First-principles data

Mg4Te3Se (space group Pmm2), temperature: 300 by hybrid DFT (HSE06) -> κL along the highest-κL direction (BTE, HSE06, 300 K) 11.88 W/m·K, isotopically pure mean κL at 300 K (HSE06, BTE) 11.36 W/m·K, fractional four-phonon scattering rate Γ4/Γ_tot of heat-carrying phonons at 300 K from the HSE06 Boltzmann transport equation (BTE) 14.5 %, phonon mean-free-path at a normalised accumulated thermal conductivity of 0.5 at 300 K (Peierls–Boltzmann equation, HSE06) 142.0 nm, phonon thermal conductivity along a at 300 K from the BTE with HSE06 force constants 11.88 W/m·K, lattice thermal conductivity κb at 300 K from HSE06 BTE calculations 10.19 W/m·K
AuScSe2 (space group R-3m) by hybrid DFT (HSE06) -> κL along the highest-κL direction (BTE, HSE06, 300 K) 7.33 W/m·K
γ′-vanadium pentoxide (space group Pnma), temperature: 300 by hybrid DFT (HSE06) -> κL along the highest-κL direction (BTE, HSE06, 300 K) 2.43 W/m·K, isotopically pure mean κL at 300 K (HSE06, BTE) 1.49 W/m·K, fractional four-phonon scattering rate Γ4/Γ_tot of heat-carrying phonons at 300 K from the HSE06 Boltzmann transport equation (BTE) 33.8 %, phonon mean-free-path at a normalised accumulated thermal conductivity of 0.5 at 300 K (Peierls–Boltzmann equation, HSE06) 1.8 nm, phonon thermal conductivity along a at 300 K from the BTE with HSE06 force constants 0.91 W/m·K, lattice thermal conductivity κb at 300 K from HSE06 BTE calculations 2.43 W/m·K; vs experimental value: V2O5 (Pmmn): thermal conductivity = 4.4 W/(m K) (298 K)